Simulation summary

We ran DFT (r2SCAN) on the La-Co-Ni compound La3Co7Ni2 [R-3m, #166] and found that its elastic stiffness C11 is 173 GPa, its elastic stiffness C12 is 103 GPa, its elastic stiffness C13 is 58.5 GPa, its elastic stiffness C33 is 161 GPa, its elastic stiffness C44 is 24.3 GPa and its elastic stiffness C14 is 0.7 GPa.
We ran r2SCAN+D4 on ordered Cs0.2K0.8Cl [Immm, #71] and found that its lowest optical phonon frequency at Γ (imaginary shown as negative) is 37.14 1/cm, its one-third of the trace of the high-frequency dielectric tensor is 2.282 and its n_avg (long-wavelength limit, mean over directions) is 1.511.